Simulation summary

Task: estimate the r²SCAN result for the La-Zr-Pd compound LaZr2Pd9 in P4/mmm, No. 123.
Answer: mean interband ε2 from 800 to 2500 nm 8.4

Q: What does r²SCAN give for Y2RuIrGa in Imm2?
A: The mean interband ε2 from 800 to 2500 nm is 37.

Task: estimate the r²SCAN result for Hf2Rh in I4/mmm.
Answer: mean interband ε2 from 800 to 2500 nm 30

Task: estimate the r²SCAN result for EuRu2P2 in I4/mmm.
Answer: mean interband ε2 from 800 to 2500 nm 21

Q: What does r²SCAN give for the Ag-Zn-Ga compound Ag8Zn3Ga2 in C2/m, No. 12?
A: The mean interband ε2 from 800 to 2500 nm is 53.

Task: estimate the r²SCAN result for the yttrium zirconium copper silicide YZr2Cu4Si4 in Immm, No. 71.
Answer: mean interband ε2 from 800 to 2500 nm 22

Task: estimate the r²SCAN result for the Ni-Pt compound Ni3Pt in C2/m, No. 12.
Answer: mean interband ε2 from 800 to 2500 nm 49

Task: estimate the r²SCAN result for the Ta-Mn-Co compound Ta4Mn3Co in Pmmm, No. 47.
Answer: mean interband ε2 from 800 to 2500 nm 19